Computed values

## Zn2Sn2PAs3 [C2], Si substituting for P, 1 in 4
DFT (LDA) results
calculated gap between filled and empty levels: 0.000 eV

## CuZn4Ga [I4/mcm]
DFT-r2SCAN results
quadrupole coupling size (Zn): 7.55 MHz
highest NQR line (Zn): 2.25 MHz
field gradient Vzz (Ga): -9.08 ×10²¹ V/m²
field gradient's asymmetry (Ga): 0.00
quadrupole coupling size (Ga): 37.6 MHz
highest NQR line (Ga): 18.8 MHz

## Yb₅Ir₃ [P4/ncc]
DFT-r2SCAN results
sizes of spin moments (with spin-orbit coupling, Yb): 0.29 μB

## C₁₄H₁₈CuMo₄N₁₀O₁₃ [P-1]
r²SCAN+rVV10 results
elastic constant (C11): 67.7 GPa
elastic constant (C12): 33.6 GPa
elastic constant (C13): 14.5 GPa
elastic constant (C22): 60.0 GPa
elastic constant (C23): 12.4 GPa
elastic constant (C33): 58.4 GPa

## La₅Zn₂ [Ibam]
DFT-r2SCAN results
density: 6.46 g/cm³

## CuSeO3 [Pbca]
DFT-HSE06 results
calculated least direct gap: 3.48 eV

## ScTaPt₂ [Amm2]
DFT-r2SCAN results
states at the Fermi level per eV per atom of its element (Sc 3d): 0.58
states at the Fermi level per eV per atom of its element (Ta 5d): 0.98
states at the Fermi level per eV per atom of its element (Pt 5d): 0.19

## K6Si2O7 [P21/c]
DFT-r2SCAN results
rms displacement along one axis at 0 K (K): 0.060 Å
rms displacement along one axis at 0 K (Si): 0.045 Å
rms displacement along one axis at 0 K (O): 0.068 Å

## TaSnSe₂ [P-6m2]
HISS results
lowest optical phonon at the zone centre (negative if imaginary): 34.51 cm⁻¹

## LaPdPtIn [R3m]
DFT-r2SCAN results
states at the Fermi level: 0.52 per eV per atom

## V₄MnRu [Cmmm]
DFT-r2SCAN results
electrons per atom (filled shells, V 3d): 3.9
band centre from the Fermi level (filled shells, V 3d): -1.95 eV
electrons per atom (filled shells, Mn 3d): 5.9
band centre from the Fermi level (filled shells, Mn 3d): -2.20 eV
electrons per atom (filled shells, Ru 4d): 7.3
band centre from the Fermi level (filled shells, Ru 4d): -3.49 eV

## monolayer ZrSe3 on TiSe2
r²SCAN+rVV10 results
unrelaxed work of separation: 0.276 J/m²
spacing: 3.426 Å
work function of the contact: 5.527 eV
change of vacuum level on adding the sheet: -0.174 eV

## Tl₂VI₅Br [I4mm]
DFT-r2SCAN results
remark: doubtful: the gap is so narrow that the bands may be inverted
hole mass (harmonic mean over directions): 0.890 m_e

## ZrFe₂P₂ [P-3m1]
DFT-r2SCAN results
field gradient Vzz (Zr): -1.05 ×10²¹ V/m²
field gradient's asymmetry (Zr): 0.85
quadrupole coupling size (Zr): 4.49 MHz
highest NQR line (Zr): 1.22 MHz
field gradient Vzz (Fe): 0.99 ×10²¹ V/m²
field gradient's asymmetry (Fe): 0.56

## Al₂SeSBr₂ [Pm]
GW (G0W0@HSE06) results
onset of strong absorption (10 per μm): 6.364 eV
reflectance at 589 nm: 10.78 %
refractive index at 589 nm: 1.978
extinction coefficient at 589 nm: 0.000
refractive index at 193 nm: 2.711
extinction coefficient at 193 nm: 0.171

## InAl(BO₃)₂ [R-3]
a learned potential, at 300 K with vibrations, on a structure that the potential relaxed and DFT didn't results
volume at 300 K with vibrations by a learned potential: 9.07 Å³ per atom

## ordered SnS₁.₅Te₀.₅ [P1], neutral interstitial O atom, 24-atom host supercell, chemical potentials taken from the elemental phases
MACE-MPA-0 (machine-learned potential) results
remark: doubtful: it includes the strain energy of another functional's geometry
formation energy: -0.95 eV

## La₃SnO₆ [Cmc2₁]
r²SCAN + spin-orbit coupling results
remark: The undoped crystal's own electrons and holes change the coefficient by 10 μV/K or more up to 10²⁰ per cm³ at 300 K, up to 10²⁰ at 600 K and up to 10²¹ at 900 K, and the second set's often at heavier doping and lower temperature too. Those values, of which some even have their sign reversed, hang on the overlap, and on giving electrons and holes the same relaxation time. r2SCAN can close a real gap. HSE06 gives these bands no gap
undoped conductivity over relaxation time (300 K): 30 ×10¹⁸ per Ω m s
undoped conductivity over relaxation time (600 K): 33 ×10¹⁸ per Ω m s
undoped conductivity over relaxation time (900 K): 34 ×10¹⁸ per Ω m s

## Li₄GdOsO₆ [C2]
DFT-r2SCAN results
volume: 10.5 Å³/atom

## amorphous Al72Zr28 oxide
r²SCAN+rVV10 results
remark: a learned potential made the glass
mean Born charge (Al): 2.87 e
mean Born charge (O): -2.07 e
mean Born charge (Zr): 4.72 e

## ZrTiNi₂Si₂ [P-4m2]
DD-RSH-CAM results
calculated band gap: 0.59 eV

## La₂NiSi [R3m]
DFT-r2SCAN results
nearest neighbours (Ni–Si): 2.40 Å
nearest neighbours (La–Ni): 3.00 Å
nearest neighbours (La–Si): 3.01 Å

## PtCuZn₂ [Pmmn]
DFT-r2SCAN results
permittivity at 633 nm (ε1): -14
permittivity at 633 nm (ε2): 8.8

## La₃AgMn₄O₁₂ [P2]
r²SCAN+U results
density: 6.78 g/cm³

## Cd2B2O5 [P-1], interstitial O
r²SCAN with HSE06 band edges results
zero phonon line (electron capture at charge -1): 2.40 eV
relaxation energy (electron capture at charge -1): 1.11 eV
mean phonon energy (electron capture at charge -1): 79 meV
lower bound on the Huang Rhys factor (electron capture at charge -1): 14.1
classical barrier to nonradiative capture (electron capture at charge -1): 0.38 eV
emission peak if radiative (electron capture at charge -1): 1.29 eV

## PtAuSb₄ [P2₁/c]
DFT-r2SCAN results
elastic constant (C44): 36.4 GPa
elastic constant (C55): 35.8 GPa
elastic constant (C66): 35.4 GPa
elastic constant (C15): -2.3 GPa
elastic constant (C25): -1.5 GPa
elastic constant (C35): 0.0 GPa

## Pb2FeNbO6 [P4/mmm]
DFT-PBEsol results
remark: doubtful
formation energy: -1.74 eV/atom

## Pd₂Pt₃Cu₂ [C2/m]
DFT-r2SCAN results
field gradient Vzz (Pd): -1.27 ×10²¹ V/m²
quadrupole coupling size (Pd): 20.3 MHz
highest NQR line (Pd): 6.02 MHz
field gradient Vzz (Cu): 1.47 ×10²¹ V/m²
field gradient's asymmetry (Cu): 0.29

## GaS [P-6m2], vacant S site, at (x, y, z) = (0, 0, 0.35), Wyckoff 2g
r²SCAN+rVV10 with HSE06 band edges results
transition level above valence band (0/-1): 1.67 eV
transition level below conduction band (0/-1): 0.73 eV
transition level above valence band (-1/-2): 2.15 eV
transition level below conduction band (-1/-2): 0.25 eV

## Sn₁₅Te₈₅ glass (at.%)
r²SCAN+rVV10 results
remark: a learned potential made the glass; its conductivities tend to be high
Cahill-Pohl minimum thermal conductivity at 300 K: 0.24 W/(m K)
Cahill-Pohl minimum thermal conductivity at high temperature: 0.24 W/(m K)
longitudinal speed of sound: 2.27 km/s
transverse speed of sound: 1.19 km/s

## Sr₂SnSbP [P2₁/m]
HSE06 + spin-orbit coupling results
undoped Seebeck coefficient (best conducting, 600 K): -592 μV/K
undoped Seebeck coefficient (best conducting, 900 K): -413 μV/K
undoped Seebeck coefficient (second, 600 K): -418 μV/K
undoped Seebeck coefficient (second, 900 K): -266 μV/K
undoped Seebeck coefficient (third, 600 K): -326 μV/K
undoped Seebeck coefficient (third, 900 K): -249 μV/K

## wurtz-stannite Ag₂CdSnS₄, for T = 300 K
r²SCAN+rVV10 results
lattice thermal conductivity within one 100 nm grain (a): 0.72 W/(m K)
lattice thermal conductivity within one 100 nm grain (b): 0.36 W/(m K)
lattice thermal conductivity within one 100 nm grain (c): 0.55 W/(m K)